Computed values

[r²SCAN] cubic TiPtSi (F-43m, #216): minimum optical phonon frequency ω_min at the Γ point (imaginary modes negative) = 256.0 cm⁻¹, isotropic average of the lattice thermal conductivity tensor at 300 K = 28.91 W m-1 K-1, κ_l,avg (300 K, no isotope scattering) = 30.30 W m-1 K-1
[r²SCAN] rhombohedral CaCu4As2 (R-3m, #166): incompressibility = 90 GPa
[r2SCAN+rVV10] rhombohedral Cs4Y3NpSe8 (R-3m, #166): m_e* (∥ ab) = 0.48 m_0, m_e*[001] = 0.62 m_0
[r²SCAN] rhombohedral Cr4Co8Al3Ge (R-3m, #166): calculated E_g = 0.00 eV